* TiAl₃O₆ (titanium aluminum oxide) in #146: DFT (PBEsol) (remark: another spin order may be lower) magnetic moment 1.00 μB/formula unit
* Pu₂RuPt₃Si₄ (plutonium ruthenium platinum silicide) in #115: r2SCAN meta-GGA magnetic moment 0.00 μB per formula unit
* Cs₃RbCa₂F₉ (cesium rubidium calcium fluoride) in #164: r2SCAN meta-GGA magnetic moment 1.00 μB/formula unit
* Zr₂₄OsW₇N₄₈ (zirconium osmium tungsten nitride) in #8: r2SCAN meta-GGA (remark: the magnetic order is undecided) net moment 2.00 μB/formula unit
* jacobsite (Mn ferrite): revPBE total magnetic moment per formula unit 5.00 μB
* BaSrAg in I4mm: r2SCAN meta-GGA magnetic moment 0.13 μB/formula unit
* GeFe2O4 in Fd-3m: RPBE (remark: other calculations of this phase find no net moment) total magnetic moment 8.00 μB/formula unit
* Li₅Fe₅Ti₂O₁₂ (lithium iron titanium oxide) in #5: r2SCAN+U total spin moment per formula unit 0.00 μB
* Sr₁₀TiRu₄O₂₀ (strontium titanium ruthenium oxide) in #139: r2SCAN meta-GGA net moment per formula unit 0.00 μB
* LiZnAs (lithium zinc arsenide) in #186: r2SCAN meta-GGA magnetic moment 0.00 μB per formula unit
* CaHgO2 in R-3m: DFT (PBE) magnetic moment per formula unit 0.00 μB
* PbCrO(BO₃) in #62: HSE06 hybrid DFT net magnetic moment 0.00 μB/formula unit
* CeNiC₂ (cerium nickel carbide) in #38: revPBE+D3 (remark: in its own antiferromagnetic order) net moment per formula unit 0.00 μB
* NpAsS in #129: WC (remark: another spin order may be lower) net magnetic moment 3.58 μB/formula unit
* Sr-Ca compound SrCa₃ in #225: DFT (PBE) magnetic moment per formula unit 0.00 μB
* Ho₂NBr₂ in #166: r2SCAN+rVV10 (remark: 4f moments left out) magnetic moment 0.00 μB/formula unit
* Ca-Rh-Au compound Ca₄RhAu in #15: r2SCAN meta-GGA net magnetic moment 0.00 μB/formula unit
* Zr-Mn-Al compound ZrMnAl in #38: r2SCAN meta-GGA (remark: the magnetic order is undecided) net magnetic moment per f.u. 1.15 μB
* La₅IrS₄ (lanthanum iridium sulfide) in #139: r2SCAN meta-GGA total magnetic moment 0.00 μB per formula unit
* Ba₄Ru₃O₁₀ (barium ruthenium oxide) in #64: DFT (PBE) (remark: in its own antiferromagnetic order) total magnetic moment per formula unit 0.00 μB
* Y2Co2Te in P-6m2: DFT (PBEsol) (remark: another spin order may be lower) net magnetic moment 0.61 μB per formula unit
* Mn-Ni-Hg-Al compound Mn₂NiHgAl₄ in #47: DFT (PBE) (remark: another spin order may be lower) total spin moment 4.28 μB/formula unit
* CuRh₂Te₄ (copper rhodium telluride) in #12: DFT (PBEsol) total magnetic moment 0.00 μB per formula unit
* CuH2F4 in P21/c: r2SCAN+rVV10 net magnetic moment 0.00 μB per formula unit
* Zr₃₀BeIn₄CBi₁₈ in #157: r2SCAN meta-GGA total spin moment 0.00 μB per formula unit
* CuBe2Cr3O12 in C2: DFT (PBE) total spin moment 1.00 μB per formula unit
* SrLaH₅ (strontium lanthanum hydride) in #109: r2SCAN meta-GGA net moment per formula unit 0.00 μB
* SnHPO3 in Cc: r2SCAN+rVV10 total magnetic moment 0.00 μB/formula unit
* BeCO3 in I41/acd: r2SCAN+rVV10 net magnetic moment per f.u. 0.00 μB
* SrMn2Te3 in P-3m1: MS2 (remark: not the ground state) total magnetic moment 9.99 μB per formula unit
* NiPd₃O₈ (nickel palladium oxide) in #166: r2SCANh total magnetic moment 0.00 μB/formula unit
* cubic CaAuBi: r2SCAN+rVV10 net magnetic moment per f.u. 0.00 μB